First-principles data

triclinic Co₂NiLi₆O₆F₃ [P1̄] by harmonic phonons (r2SCAN+U, with PBEsol+U's Born charges) => vibrational entropy at 298 K by r2SCAN+U 265 J/(mol K), lowest phonon among the waves that double the cell (negative if imaginary) by r2SCAN+U 66 cm⁻¹, ratio of the lowest phonon gap's upper edge to its lower (1 if there is no gap) by r2SCAN+U 1, highest phonon at Γ without the LO shift by r2SCAN+U 661 cm⁻¹, most imaginary phonon (negative, or 0 if there is none) by r2SCAN+U 0 cm⁻¹, lowest optical phonon at Γ (negative if imaginary) by r2SCAN+U 140 cm⁻¹
hexagonal InFeO₃ [P6₃/mmc] by harmonic phonons (r2SCAN+U, with PBE+U's Born charges) => vibrational entropy at 298 K by r2SCAN+U 95.0 J/(mol K), lowest phonon among the waves that double the cell (negative if imaginary) by r2SCAN+U 49 cm⁻¹, ratio of the lowest phonon gap's upper edge to its lower (1 if there is no gap) by r2SCAN+U 1, highest phonon at Γ without the LO shift by r2SCAN+U 654 cm⁻¹, most imaginary phonon (negative, or 0 if there is none) by r2SCAN+U 0 cm⁻¹, lowest optical phonon at Γ (negative if imaginary) by r2SCAN+U 79 cm⁻¹
trigonal Zn₂FeP₂O₈ [P3̄] by harmonic phonons (r2SCAN+U, with PBEsol+U's Born charges) => vibrational entropy at 298 K by r2SCAN+U 239 J/(mol K), lowest phonon among the waves that double the cell (negative if imaginary) by r2SCAN+U 37 cm⁻¹, ratio of the lowest phonon gap's upper edge to its lower (1 if there is no gap) by r2SCAN+U 1.08, highest phonon at Γ without the LO shift by r2SCAN+U 1211 cm⁻¹, most imaginary phonon (negative, or 0 if there is none) by r2SCAN+U 0 cm⁻¹, lowest optical phonon at Γ (negative if imaginary) by r2SCAN+U 83 cm⁻¹
trigonal NiAs₂O₆ [P3̄1m] by harmonic phonons (r2SCAN+U, with PBE+U's Born charges) => vibrational entropy at 298 K by r2SCAN+U 126.0 J/(mol K), lowest phonon among the waves that double the cell (negative if imaginary) by r2SCAN+U 98 cm⁻¹, ratio of the lowest phonon gap's upper edge to its lower (1 if there is no gap) by r2SCAN+U 1, highest phonon at Γ without the LO shift by r2SCAN+U 751 cm⁻¹, most imaginary phonon (negative, or 0 if there is none) by r2SCAN+U 0 cm⁻¹, lowest optical phonon at Γ (negative if imaginary) by r2SCAN+U 190 cm⁻¹
CoCaSi₂O₆ pyroxene by harmonic phonons (r2SCAN+U, with PBEsol+U's Born charges) => vibrational entropy at 298 K by r2SCAN+U 156 J/(mol K), lowest phonon among the waves that double the cell (negative if imaginary) by r2SCAN+U 77 cm⁻¹, ratio of the lowest phonon gap's upper edge to its lower (1 if there is no gap) by r2SCAN+U 1.07, highest phonon at Γ without the LO shift by r2SCAN+U 1049 cm⁻¹, most imaginary phonon (negative, or 0 if there is none) by r2SCAN+U 0 cm⁻¹, lowest optical phonon at Γ (negative if imaginary) by r2SCAN+U 109 cm⁻¹
layered lithium chromite (LiCrO2) [R3̄m] by harmonic phonons (r2SCAN+U, with PBE+U's Born charges) => vibrational entropy at 298 K by r2SCAN+U 56.4 J/(mol K), ratio of the lowest phonon gap's upper edge to its lower (1 if there is no gap) by r2SCAN+U 1, most imaginary phonon (negative, or 0 if there is none) by r2SCAN+U 0 cm⁻¹, mean phonon frequency by r2SCAN+U 401 cm⁻¹, top of the phonon spectrum by r2SCAN+U 698 cm⁻¹, zero-point energy by r2SCAN+U 74.6 meV per atom
monoclinic CrNa₂H₂F₈ [C2/m] by harmonic phonons (r2SCAN+U, with PBEsol+U's Born charges) => vibrational entropy at 298 K by r2SCAN+U 285 J/(mol K), lowest phonon among the waves that double the cell (negative if imaginary) by r2SCAN+U 65 cm⁻¹, ratio of the lowest phonon gap's upper edge to its lower (1 if there is no gap) by r2SCAN+U 1.13, highest phonon at Γ without the LO shift by r2SCAN+U 3202 cm⁻¹, most imaginary phonon (negative, or 0 if there is none) by r2SCAN+U 0 cm⁻¹, lowest optical phonon at Γ (negative if imaginary) by r2SCAN+U 83 cm⁻¹
rhombohedral Mn₂Li₇O₆F₃ [R3̄] by harmonic phonons (r2SCAN+U, with PBEsol+U's Born charges) => vibrational entropy at 298 K by r2SCAN+U 265 J/(mol K), lowest phonon among the waves that double the cell (negative if imaginary) by r2SCAN+U 76 cm⁻¹, ratio of the lowest phonon gap's upper edge to its lower (1 if there is no gap) by r2SCAN+U 1, highest phonon at Γ without the LO shift by r2SCAN+U 690 cm⁻¹, most imaginary phonon (negative, or 0 if there is none) by r2SCAN+U 0 cm⁻¹, lowest optical phonon at Γ (negative if imaginary) by r2SCAN+U 151 cm⁻¹